Within DFT (r2SCAN), PbFCl-type BaFCl is found to have a unit cell volume (6 atoms) of 140.5 Å³ and a volume per atom of 23.41 Å³.

Within PET-MAD-S 1.6 (machine-learned potential), Ga2 P1 Sb1 (No. 115) is found to have a unit cell volume of 97.30 Å³ and a number of formula units Z of 1.

Ge1 Nb2 Si1 W1 (No. 26) was studied in DFT (r2SCAN), where its unit cell volume equals 157.2 Å³ and its number of formula units Z equals 2.

Sn1 Te3 (No. 63) was studied in rVV10 (remark: doubtful: it relaxed to a cell whose proportions differ from the given one's by over 8%), where its unit cell volume (Z = 4) equals 534.2 Å³.

Ta2O5 (Pbam) was studied in DFT (PBE), where its unit cell volume (14 atoms) equals 251.2 Å³.

Within PBEsol+D3, LiSb3O4Br2 (Amm2) is found to have a unit cell volume (Z = 2) of 340.3 Å³.

Within r2SCAN+D3(BJ), FeSCl7 (P1) is found to have a unit cell volume of 468.4 Å³ and a number of atoms in the cell of 18.

Within r2SCAN+rVV10, Pt3 Si1 (No. 221) is found to have a unit cell volume of 57.85 Å³ and a number of atoms in the cell of 4.

Ag1 Fr2 I6 Tl1 (No. 225) was studied in r2SCAN+rVV10, where its unit cell volume equals 1684 Å³ and its number of atoms in the cell equals 40.

Within DFT (r2SCAN), Ag4In5Ga2 (P-1) is found to have a unit cell volume (11 atoms) of 231.9 Å³.

Within r2SCAN+SOC, Cd1 O3 Zn2 (No. 36) is found to have a unit cell volume of 314.3 Å³ and a number of atoms in the cell of 24.

SiGeO4 (P63) was studied in DFT (r2SCAN), where its unit cell volume equals 197.4 Å³ and its number of atoms in the cell equals 12.

Within AM05, TiNiCuIn (F-43m) is found to have a unit cell volume (16 atoms) of 226.0 Å³ and a volume per atom of 14.13 Å³.

Na1 S3 Ta1 (No. 221) was studied in DFT (PBE), where its unit cell volume (5 atoms) equals 112.3 Å³.

Mn1 N1 Se1 U1 (No. 129) was studied in r2SCAN+rVV10, where its unit cell volume (8 atoms) equals 133.2 Å³.

C2 Cs1 O6 Sc1 (No. 166) was studied in DFT (r2SCAN), where its unit cell volume (hexagonal axes, Z = 3) equals 437.1 Å³.

S1 Te4 Zn5 (No. 160) was studied in DFT (r2SCAN), where its unit cell volume (hexagonal axes) equals 802.8 Å³, its number of atoms in the cell equals 30 and its volume per atom equals 26.76 Å³.

Within DFT (r2SCAN), Ba1 Cu1 (No. 166) is found to have a unit cell volume (hexagonal axes) of 430.2 Å³ and a number of atoms in the cell of 12.

Within DFT (LDA), Sn1 Y2 (No. 129) is found to have a unit cell volume of 162.7 Å³ and a number of formula units Z of 2.

Within Stillinger-Weber (force field), zincblende cadmium telluride (No. 216) is found to have a unit cell volume of 271.8 Å³ and a number of formula units Z of 4.

RbTiBr5 (Imm2) was studied in r2SCAN+rVV10, where its unit cell volume equals 570.4 Å³ and its number of atoms in the cell equals 14.

RuTiAl (I4mm) was studied in r2SCAN-L, where its unit cell volume equals 88.79 Å³ and its number of formula units Z equals 2.

BaCu3PSe5 (P-1) was studied in DFT (r2SCAN), where its unit cell volume (Z = 2) equals 483.6 Å³ and its volume per atom equals 24.18 Å³.

Au1 P1 Sr1 (No. 194) was studied in TPSS, where its unit cell volume equals 139.8 Å³, its number of atoms in the cell equals 6 and its volume per atom equals 23.30 Å³.